{"formula": "sodium silver selenide NaAgSe", "sg": "No. 129", "xc": "LDA", "cell volume (6 atoms) [Å³]": 131.6, "volume per atom [Å³]": 21.93}
{"formula": "In3GaSe2S2", "sg": "No. 160", "xc": "HSE06+D3(BJ)", "unit-cell volume (hexagonal axes, 24 atoms) [Å³]": 612.5, "volume per atom [Å³]": 25.52}
{"formula": "intermetallic ScVRu", "sg": "No. 63", "xc": "r²SCAN", "volume of the conventional unit cell (Z = 4) [Å³]": 189.7, "volume per atom [Å³]": 15.81}
{"formula": "intermetallic LaCuZnGa2", "sg": "No. 119", "xc": "PET-OMat-S (machine-learned potential)", "unit cell volume (10 atoms) [Å³]": 193.2}
{"formula": "Ga4TeS3Se2", "sg": "No. 1", "xc": "PBE", "unit-cell volume [Å³]": 255.3, "number of formula units Z": 1, "volume per atom [Å³]": 25.53}
{"formula": "Y3Co3Sn", "sg": "Cmcm", "xc": "PBEsol", "unit cell volume (28 atoms) [Å³]": 536.5}
{"formula": "W3O8(SO4)", "sg": "P21", "xc": "HSE06+D3", "unit cell volume (Z = 2) [Å³]": 424.6}
{"formula": "titanium tungsten oxide TiWO5", "sg": "No. 2", "xc": "r2SCAN+rVV10", "cell volume V [Å³]": 469.1, "number of atoms in the cell": 42}